Calculated properties

* PbFCl-type terbium oxychloride: r2SCAN (remark: 4f levels left out) calculated band gap 5.55 eV